DFT results

Zn$_2$SnO$_4$ (P4$_1$22) / HSE06 / net moment 0.00 μB per atom
vertical MoTe$_2$/PtS$_2$ heterostructure of monolayers / r2SCAN+rVV10 / binding energy 16.14 meV/Å² / spacing 3.589 Å / interface dipole -0.195 eV
CuMgAuO4 (Imma) / r2SCAN+U / energy above hull 122 meV/atom / density 6.22 g/cm³ / formation energy with spin-orbit coupling -1.090 eV/atom
CsRbIn$_2$I$_4$ (C2) / LDA / hole mass (harmonic mean over directions) 0.451 m_e / highest zone-centre vibration of the computed cell 108.7 cm⁻¹
SrCuNpSe$_4$ (P2$_1$/m) / r²SCAN / states at Fermi level with spin-orbit coupling 0.43 per eV per atom
Ca2GeO4 (Pnma), N on O's site, site 4c at 0.41 0.25 0.26, in the growth that favours it most / r2SCAN with HSE06 band edges / formation energy with Fermi level at valence band top (charge +1) 1.75 eV / formation energy with Fermi level at valence band top (charge 0) 2.83 eV / formation energy with Fermi level at valence band top (charge -1) 5.64 eV
F-43m AlSb(100) on F-43m CdSe(100), fit 3 / r2SCAN+rVV10 / shortest distance across 2.51 Å
AgTi$_3$S$_6$ (P$\bar{3}$1c) / r²SCAN / unscreened plasma energy of free electrons 2.24 eV / least unscreened plasma energy over polarisations 1.17 eV / lowest plasmon 0.69 eV / width of clear window above plasmon 0.00 eV / sunlight absorbed by an opaque piece 65 % / daylight through a 10 nm film 46 %
RhPd$_9$Pt$_2$ (P4/mmm) / r²SCAN / magnetisation 0.35 T / spin polarisation at Fermi level -41 %
Ca$_2$GaGe$_3$ (Fmmm) / r²SCAN / colour CIELAB (L*) 73 / colour CIELAB (a*) -1 / colour CIELAB (b*) -5 / colour CIELAB (C*) 5
MgCdS2 (P-4m2) / r²SCAN / elastic Debye temperature 271.2 K
In$_2$Al$_2$AsSb$_3$ (P1), neutral Al$_{As}$ center, 32-atom simulation cell / v2-sregTM / calculated widest gap near the Fermi level 0.670 eV / calculated gap between filled and empty levels 0.000 eV
CsK$_3$Tl$_2$Cl$_6$ (C2/m) / r2SCAN+rVV10 / calculated band gap 4.41 eV
Sc5Zr3N8 (R-3m) / r²SCAN / energy of formation -2.13 eV per atom
CeTe3 (Cmcm) / HSE06 / calculated band gap 0.00 eV
BaY$_2$Si$_3$O$_{10}$ (P2$_1$/m) / r²SCAN / highest polar longitudinal frequency 1084 cm-1